DFT results

r2SCAN+rVV10 with HSE06 band edges gives N on S's site in 2H-MoS2 [P63/mmc] a (0/−) charge transition level above the VBM of 0.14 eV and a (0/−) charge transition level below the CBM of 1.33 eV.

DD-RSH-CAM gives a vacant selenium site (Vac_Se) in rhombohedral ordered ZnSe0.8S0.2 [R3m, #160] (site 3a at 0 0 0.95) a (2+/0) charge transition level above the VBM of 1.52 eV, a (2+/0) charge transition level below the CBM of 1.55 eV, a (0/−) charge transition level above the VBM of 2.88 eV, a (0/−) charge transition level below the CBM of 0.19 eV, a (−/2−) charge transition level above the VBM of 2.97 eV and a (−/2−) charge transition level below the CBM of 0.11 eV.